Computed values

r²SCAN gives V6PtAl5 (Immm) a mean Bader basin volume (V) of 13.1 Å³, a mean Bader basin volume (Pt) of 27.1 Å³ and a mean Bader basin volume (Al) of 13.6 Å³. HSE06 predicts that a thin film exposing the (10$\bar{1}$0) face of V-Ir-Ga compound VIrGa (about 12 Å thick (on the ordered crystal's own axes), with In for the outermost Ga) has a calculated band gap of 0.0 eV. PBEsol0 predicts that monoclinic ScAsO$_{4}$ (No. 14) has a calculated band gap of 4.5 eV. r²SCAN predicts that tetragonal V-W-Fe compound V$_{15}$WFe$_{4}$ (No. 123) has a field gradient Vzz (W) of 14.9 ×10²¹ V/m² and a field gradient's asymmetry (W) of 0.00. r²SCAN predicts that monoclinic KN$_{3}$O$_{4}$ (No. 14) has a hole mass (at 5° from a) of 8.8 m_e and a hole mass (along b) of 47 m_e. r²SCAN predicts that epsilon-TaN (No. 189) (at 600 K) (remark: metallic, and in good metals electrons carry most of the heat; by r2SCAN, their part is 64 W/(m K) at 300 K; the lattice part leaves out scattering by electrons, so may be too high) has a lattice thermal conductivity of 74 W/(m K), an isotopically pure lattice thermal conductivity of 74 W/(m K), a lattice thermal conductivity in 100 nm grains of 34 W/(m K), a lattice thermal diffusivity of 22 mm²/s, an isochoric heat capacity of 3.31 MJ/(m³ K) and a heat capacity weighted anharmonic linewidth percent of frequency of 0.37. r²SCAN gives the (21-31) surface of Sc6VO12 (R-3) a surface energy of 0.8 J/m2. r²SCAN predicts that orthorhombic NaKGeF$_{6}$ (No. 62) (remark: has imaginary modes) has an electronic permittivity of 1.89, a refractive index of 1.38, a birefringence of 0.009, a reflectance below the gap of 0.025, an electronic polarisability of 7.02 Å³ per formula unit and a highest polar longitudinal frequency of 663 cm-1. r²SCAN gives orthorhombic Pd-Pt-Cu compound Pd$_{5}$Pt$_{6}$Cu (No. 71) an absorption of a small sphere in water (400 to 700 nm) of 12 μm²/μm³ and an absorption of a small sphere in water (700 to 1350 nm) of 2.2 μm²/μm³. r2SCAN+U+rVV10 gives monoclinic Al$_{2}$MnBr$_{2}$Cl$_{6}$ (No. 12) an elastic constant (C11) of 16.7 GPa, an elastic constant (C12) of 8.3 GPa, an elastic constant (C13) of 5.3 GPa, an elastic constant (C22) of 11.0 GPa, an elastic constant (C23) of 3.6 GPa and an elastic constant (C33) of 42.0 GPa. r2SCAN+rVV10 gives C10H6Cl2AuI4N2 (P-1) (-1% biaxial strain in the (001) plane) a calculated band gap of 0.0 eV. r2SCAN with HSE06 band edges predicts that P incorporated on the Si sublattice in titanite-type AlCaSiO$_{4}$F (in the growth that favours it most) has a formation energy with Fermi level at valence band top (charge +1) of -3.33 eV, a formation energy with Fermi level at valence band top (charge 0) of 2.70 eV and a formation energy with Fermi level at valence band top (charge -1) of 8.94 eV.